Simulation summary

[r²SCAN+U] Li3Fe5O12 (R3): unit cell volume (hexagonal axes) = 576.6 Å³, number of formula units Z = 3, volume per atom = 9.610 Å³
[r²SCAN+D3(BJ)] La4SnS3 (I4/mmm): unit cell volume = 446.0 Å³, number of formula units Z = 2, volume per atom = 27.88 Å³
[r²SCAN+rVV10] cobalt pyrovanadate (C2/m): unit cell volume = 256.3 Å³, number of atoms in the cell = 22
[WC] Ba2TeCl2 (P-3m1): unit cell volume (Z = 1) = 179.5 Å³
[r²SCAN] CoNi3Ge2 (P-3m1): unit cell volume (6 atoms) = 69.42 Å³
[MACE-MPA-0 (machine-learned potential)] Ni6CoSi7 (P4/mmm): unit cell volume (14 atoms) = 154.5 Å³, volume per atom = 11.04 Å³
[PET-MAD-S 1.6 (machine-learned potential)] Na3Tl2Br5 (C2/m): unit cell volume (20 atoms) = 625.1 Å³
[PET-OMat-S (machine-learned potential)] AuCdIn8 (C222): unit cell volume (20 atoms) = 545.1 Å³
[r²SCAN+rVV10] CsCrBr2Cl (C2221): unit cell volume (40 atoms) = 1172 Å³
[GGA-PBEsol] Li2AuSn (F-43m): unit cell volume (16 atoms) = 266.7 Å³
[MACE-MPA-0 (machine-learned potential)] In2AlAs3 (P3m1): unit cell volume = 164.4 Å³, number of formula units Z = 1, volume per atom = 27.41 Å³
[r²SCAN] Sr2AmOsO6 (P21/c): unit cell volume = 284.2 Å³, number of formula units Z = 2
[GGA-PBEsol] CuCo3Au3In3 (P3m1): unit cell volume (10 atoms) = 165.9 Å³
[SevenNet-l3i5 (machine-learned potential)] Fe2PtNi (Pmmm) (remark: doubtful: it relaxed to a cell whose proportions differ from the given one's by over 8%): unit cell volume (Z = 1) = 51.28 Å³
[vdW-DF-cx] Sc2In (P63/mmc): unit cell volume = 135.4 Å³, number of atoms in the cell = 6
[r²SCAN+rVV10] lead(II) sulfide (P21/m): unit cell volume (8 atoms) = 233.0 Å³
[r²SCAN] V2IrPd3 (Pmm2): unit cell volume (Z = 1) = 85.44 Å³, volume per atom = 14.24 Å³
[PET-OMat-S (machine-learned potential)] LuFeNiB2C (I-4m2): unit cell volume = 128.1 Å³, number of atoms in the cell = 12
[HSE] AgSnSb (F-43m): unit cell volume = 315.1 Å³, number of formula units Z = 4
[PET-OMat-S (machine-learned potential)] MgY2Ni4Sn3 (P-4m2): unit cell volume = 191.7 Å³, number of formula units Z = 1, volume per atom = 19.17 Å³
[r²SCAN] YFe5Pt4 (Cmmm): unit cell volume (Z = 2) = 296.6 Å³, volume per atom = 14.83 Å³
[GGA-PBEsol] La2YScO6 (P3m1): unit cell volume (Z = 1) = 139.7 Å³
[r²SCAN] V2ZnO (Cmcm): unit cell volume (16 atoms) = 177.2 Å³
[r²SCAN] Zr6Ni16Si7 G-phase: unit cell volume (Z = 4) = 1478 Å³